Simulation summary

crystal & space group & method & remark & total magnetic moment per formula unit [μB] \\
\hline
TlNiRu$_{2}$O$_{8}$ & #12 & r2SCAN+U & - & 1.00 \\
Mg2AgAu & Fm-3m & DFT-r2SCAN & - & 0.00 \\
Cr$_{5}$NiTe$_{8}$ & #10 & DFT-HSE06 & doubtful; another spin order may be lower & 14.07 \\
MnZn$_{3}$ & #221 & DFT (LDA) & not the ground state & 2.12 \\
GdMnCu$_{4}$Pb & #62 & PBE+U & another spin order may be lower & 3.6 \\
Rb2PbW3O12 & R32 & DFT-r2SCAN & - & 0.00 \\
CaFe3Si4O12 & C2 & r2SCAN+U & - & 0.00 \\
Mn2Te3 & R-3 & DFT-PBEsol & - & 0.00 \\
V$_{3}$(P$_{2}$O$_{7}$)F$_{2}$ & #164 & r2SCAN+U & - & 0.00 \\
tetragonal PbTiO3 & P4mm & r2SCAN+rVV10 & - & 0.00 \\
BaCrS2 & P4/nmm & DFT-r2SCAN & - & 0.00 \\
Lu$_{2}$Co$_{9}$Pt$_{7}$ & #123 & DFT-PBEsol & the magnetic order is undecided & 16.15 \\
CoS$_{2}$ & #205 & HSE06+D3 & - & 1.00 \\
BiSbCl$_{8}$ & #2 & rev-vdW-DF2 & - & 0.00 \\
ScGaS3 & P31c & r2SCAN+rVV10 & - & 0.00 \\
AuIrS$_{2}$ & #166 & vdW-DF3-opt2 & - & 0.00 \\